## rubidium ferrite (Pna2$_{1}$)
r2SCAN+U results
volume of the unit cell: 276.0 Å³
number of formula units Z: 4

## Fr$_{2}$CuAgTiS$_{4}$ (C222)
r²SCAN results
volume of the unit cell (Z = 2): 494.9 Å³
volume per atom: 27.49 Å³

## Cs2HgPtF6 (No. 225)
r²SCAN results
volume of the unit cell: 868.4 Å³
number of atoms in the cell: 40

## GdNi2O5 (Pbam)
r2SCAN+U results
volume of the unit cell (Z = 4): 340.2 Å³

## LaCu$_{2}$In$_{2}$ (C2/m)
r²SCAN results
volume of the unit cell: 216.4 Å³
number of atoms in the cell: 10
volume per atom: 21.64 Å³

## baddeleyite-type titanium dioxide
LDA results
volume of the unit cell: 111.4 Å³
number of formula units Z: 4

## SnGe$_{3}$ (P3m1)
r2SCAN-L results
volume of the unit cell: 104.3 Å³
number of formula units Z: 1

## PbLu5Y6O18 (P1)
r²SCAN results
volume of the unit cell: 876.0 Å³
number of atoms in the cell: 60

## Ca4Cu8GaGeAs6 (I-42m)
HSE06 results
volume of the unit cell (40 atoms): 708.6 Å³

## TaNbP$_{2}$ (Imm2)
MACE-MPA-0+D3(BJ) (machine-learned potential) results
volume of the unit cell: 120.3 Å³
number of formula units Z: 2

## bromine monochloride (Cm)
r2SCAN+D3(BJ) results
volume of the unit cell (8 atoms): 253.3 Å³

## TlCuAgInCl$_{6}$ (R3)
PBEsol results
volume of the unit cell (hexagonal axes, 30 atoms): 823.0 Å³